compound & symmetry & theory & result \\
\hline
Ag6Al5 & P1 & r²SCAN & ρλ along the worst axis 16.5 ×10⁻¹⁶ Ω m² \\
Y5SiS5 & C2/m & r²SCAN & ρλ along the worst axis 48.1 ×10⁻¹⁶ Ω m² \\
K3HgPb4 & Pmmn & r²SCAN & ρλ along the worst axis 214 ×10⁻¹⁶ Ω m² \\
La2Y3Mg & P-1 & r²SCAN & ρλ along the worst axis 38.0 ×10⁻¹⁶ Ω m² \\
VCo6Al5 & Cmmm & r²SCAN & ρλ along the worst axis 79.7 ×10⁻¹⁶ Ω m² \\
YPt2Sn & P2_1/m & r²SCAN & ρλ along the worst axis 30.4 ×10⁻¹⁶ Ω m² \\
Sr2Pd3AuAl4 & P-4m2 & r²SCAN & ρλ along the worst axis 24.4 ×10⁻¹⁶ Ω m² \\
Ce2PuO4Te & P4/mmm & r2SCAN+U & ρλ along the worst axis 339 ×10⁻¹⁶ Ω m²; transport spin polarization 100 % \\
BiWO2 & R-3m & r2SCAN+U & ρλ along the worst axis 244 ×10⁻¹⁶ Ω m² \\
SrMgRhGe2 & I-4m2 & r²SCAN & ρλ along the worst axis 16.3 ×10⁻¹⁶ Ω m² \\
ScAsTe & P4/nmm & r²SCAN & ρλ along the worst axis 46.6 ×10⁻¹⁶ Ω m² \\
Nb3Pd & Cmmm & r²SCAN & ρλ along the worst axis 13.8 ×10⁻¹⁶ Ω m² \\
Sr2CeBiO6 & P2_1/c & r²SCAN & ρλ along the worst axis 44.9 ×10⁻¹⁶ Ω m² \\
Sr5Zn2Bi5 & C2/m & r2SCAN+rVV10 & ρλ along the worst axis 302 ×10⁻¹⁶ Ω m² \\
RhPd2Bi & P4/mmm & r²SCAN & ρλ along the worst axis 27.9 ×10⁻¹⁶ Ω m² \\
NiAuBi4 & C2/c & r2SCAN+rVV10 & ρλ along the worst axis 21.6 ×10⁻¹⁶ Ω m² \\
BaZr4Se8 & R-3m & r2SCAN+rVV10 & ρλ along the worst axis 411 ×10⁻¹⁶ Ω m² \\
Zn2InAl2 & I4/mmm & r²SCAN & ρλ along the worst axis 21.6 ×10⁻¹⁶ Ω m² \\
Nb4CN & C2/m & r²SCAN & ρλ along the worst axis 12.7 ×10⁻¹⁶ Ω m² \\
Rh2ZrSn & I4/mmm & r²SCAN & ρλ along the worst axis 42.7 ×10⁻¹⁶ Ω m² \\
La9InSn2 & P4/mmm & r²SCAN & ρλ along the worst axis 18.7 ×10⁻¹⁶ Ω m²; transport spin polarization 10 % \\
La2NiPt4Sn3 & P-4m2 & r²SCAN & ρλ along the worst axis 41.6 ×10⁻¹⁶ Ω m²; transport spin polarization 6 % \\
SrNiZnGa & R3m & r²SCAN & ρλ along the worst axis 36.7 ×10⁻¹⁶ Ω m² \\
Ti4Ta2NbMo2 & P-1 & r²SCAN & ρλ along the worst axis 12.4 ×10⁻¹⁶ Ω m² \\
Nb3Rh3Ir2 & Pmmm & r²SCAN & ρλ along the worst axis 14.6 ×10⁻¹⁶ Ω m² \\
Ta4RhIr3 & Pmmm & r²SCAN & ρλ along the worst axis 7.85 ×10⁻¹⁶ Ω m² \\
CaY3Al2 & Pmma & r²SCAN & ρλ along the worst axis 178 ×10⁻¹⁶ Ω m² \\
LaPt3Sb & I4mm & r²SCAN & ρλ along the worst axis 18.8 ×10⁻¹⁶ Ω m² \\
ordered MoTe0.5Se1.5 & Pm & r2SCAN+rVV10 & ρλ along the worst axis 386 ×10⁻¹⁶ Ω m² \\
LaNb2N4 & Cmcm & r²SCAN & ρλ along the worst axis 140 ×10⁻¹⁶ Ω m² \\
Ta2V3Ge & P6_3/mmc & r²SCAN & ρλ along the worst axis 14.8 ×10⁻¹⁶ Ω m² \\
La2Mg3Ga2 & C2/m & r²SCAN & ρλ along the worst axis 32.4 ×10⁻¹⁶ Ω m² \\